Computed values

At the r²SCAN level, Sc₂RhZn₃ (#166) shows a total magnetic moment of 0.00 μB per formula unit.